Computed values

Compound & Space group & Method & Net magnetic moment [μB per formula unit] \\
\hline
monoclinic BrH3N & Cm, #8 & rev-vdW-DF2 & 0.00 \\